DFT results

Ca$_{2}$MnPt$_{3}$ (space group R$\bar{3}$m); r²SCAN; V$_{zz}$(Ca) -0.13 ×10²¹ V/m²; asymmetry parameter η of the Ca EFG tensor 0.00; modulus of the calcium nuclear quadrupole coupling e²Qq/h 0.128 MHz; position of the highest-frequency peak in the calcium NQR spectrum 0.027 MHz; V$_{zz}$(Mn) -7.22 ×10²¹ V/m²; asymmetry parameter η of the Mn EFG tensor 0.00
NdCuW$_{2}$O$_{8}$ (space group P$\bar{1}$); r²SCAN; V$_{zz}$(Cu) -8.70 ×10²¹ V/m²; asymmetry parameter η of the Cu EFG tensor 0.47; modulus of the copper nuclear quadrupole coupling e²Qq/h 46.3 MHz; position of the highest-frequency peak in the copper NQR spectrum 24.0 MHz; V$_{zz}$(W) 21.0 ×10²¹ V/m²; asymmetry parameter η of the W EFG tensor 0.91
Hf$_{6}$TaIn$_{5}$ (space group Cmmm); r²SCAN; V$_{zz}$(Ta) 13.4 ×10²¹ V/m²; asymmetry parameter η of the Ta EFG tensor 0.07; modulus of the tantalum nuclear quadrupole coupling e²Qq/h 1028 MHz; position of the highest-frequency peak in the tantalum NQR spectrum 220 MHz
Sc12ZrAl3 (space group P4/mmm); r²SCAN; V$_{zz}$(Zr) 0.72 ×10²¹ V/m²; asymmetry parameter η of the Zr EFG tensor 0.00; modulus of the zirconium nuclear quadrupole coupling e²Qq/h 3.05 MHz; position of the highest-frequency peak in the zirconium NQR spectrum 0.915 MHz
La12YAl3 (space group P4/mmm); r²SCAN; V$_{zz}$(Y) -4.35 ×10²¹ V/m²; asymmetry parameter η of the Y EFG tensor 0.00
Ni2IrZn (space group Cm); r²SCAN; V$_{zz}$(Zn) -3.08 ×10²¹ V/m²; asymmetry parameter η of the Zn EFG tensor 0.93; modulus of the zinc nuclear quadrupole coupling e²Qq/h 9.10 MHz; position of the highest-frequency peak in the zinc NQR spectrum 2.43 MHz
K2MnVF6 (space group Fm-3m); r2SCAN+U; V$_{zz}$(K) 0.00 ×10²¹ V/m²; V$_{zz}$(Mn) 0.00 ×10²¹ V/m²; V$_{zz}$(V) 0.00 ×10²¹ V/m²; V$_{zz}$(F) 6.15 ×10²¹ V/m²; asymmetry parameter η of the F EFG tensor 0.00
ZrNi$_{4}$Zn (space group F$\bar{4}$3m); r²SCAN; V$_{zz}$(Zr) 0.00 ×10²¹ V/m²; V$_{zz}$(Ni) -4.13 ×10²¹ V/m²; asymmetry parameter η of the Ni EFG tensor 0.00; modulus of the nickel nuclear quadrupole coupling e²Qq/h 16.2 MHz; position of the highest-frequency peak in the nickel NQR spectrum 8.08 MHz; V$_{zz}$(Zn) 0.00 ×10²¹ V/m²
C$_{18}$H$_{18}$N$_{4}$NiO$_{6}$ (space group P$\bar{1}$); r2SCAN+rVV10; V$_{zz}$(Ni) -5.34 ×10²¹ V/m²; asymmetry parameter η of the Ni EFG tensor 0.54; modulus of the nickel nuclear quadrupole coupling e²Qq/h 20.9 MHz; position of the highest-frequency peak in the nickel NQR spectrum 11.0 MHz
In$_{2}$WO$_{6}$ (space group Pnnm); r²SCAN; V$_{zz}$(In) -4.35 ×10²¹ V/m²; asymmetry parameter η of the In EFG tensor 0.38; modulus of the indium nuclear quadrupole coupling e²Qq/h 81.1 MHz; position of the highest-frequency peak in the indium NQR spectrum 13.4 MHz; V$_{zz}$(W) -25.4 ×10²¹ V/m²; asymmetry parameter η of the W EFG tensor 0.31
orthorhombic Sr₂MnInS₅ (space group Cmc2₁); r²SCAN; V$_{zz}$(Mn) -4.01 ×10²¹ V/m²; asymmetry parameter η of the Mn EFG tensor 0.91; modulus of the manganese nuclear quadrupole coupling e²Qq/h 32.0 MHz; position of the highest-frequency peak in the manganese NQR spectrum 8.58 MHz; V$_{zz}$(In) 11.7 ×10²¹ V/m²; asymmetry parameter η of the In EFG tensor 0.80
BiSn$_{4}$Te$_{5}$ (space group I4/m); r2SCAN+rVV10; V$_{zz}$(Bi) -38.4 ×10²¹ V/m²; asymmetry parameter η of the Bi EFG tensor 0.00; modulus of the bismuth nuclear quadrupole coupling e²Qq/h 392 MHz; position of the highest-frequency peak in the bismuth NQR spectrum 65.3 MHz; V$_{zz}$(Sn) -1.88 ×10²¹ V/m²; asymmetry parameter η of the Sn EFG tensor 0.91